First-principles data

## Mn2NiO6 (C2/m, monoclinic)
r²SCAN+U+rVV10 results
first-neighbor distance r(Ni–O): 1.87 Å
first-neighbor distance r(Mn–O): 1.90 Å

## LiCsCl2 (P4/nmm, tetragonal)
r²SCAN+rVV10 results
first-neighbor distance r(Li–Cl): 2.33 Å
first-neighbor distance r(Cs–Cl): 3.44 Å

## BiCa2Sr2SbO (I4mm, tetragonal)
r²SCAN+rVV10 results
first-neighbor distance r(Ca–O): 2.40 Å
first-neighbor distance r(Sr–O): 2.73 Å
first-neighbor distance r(Ca–Sb): 3.28 Å
first-neighbor distance r(Ca–Bi): 3.33 Å

## RhMgSb (F-43m, cubic)
DFT-r2SCAN results
first-neighbor distance r(Mg–Rh): 2.69 Å
first-neighbor distance r(Rh–Sb): 2.69 Å

## InPO4 (I-4)
DFT-r2SCAN results
first-neighbor distance r(P–O): 1.54 Å
first-neighbor distance r(In–O): 2.03 Å

## PuAgCsCl5 (C2/c, monoclinic)
r²SCAN+U results
first-neighbor distance r(Ag–Cl): 2.58 Å
first-neighbor distance r(Pu–Cl): 2.72 Å
first-neighbor distance r(Cs–Cl): 3.46 Å

## stannite HgCu2GeTe4
r²SCAN+rVV10 results
first-neighbor distance r(Cu–Te): 2.55 Å
first-neighbor distance r(Ge–Te): 2.63 Å
first-neighbor distance r(Hg–Te): 2.83 Å

## Rh2PtNa2O6 (C2/m, monoclinic)
DFT-r2SCAN results
first-neighbor distance r(Pt–O): 2.03 Å
first-neighbor distance r(Rh–O): 2.05 Å
first-neighbor distance r(Na–O): 2.39 Å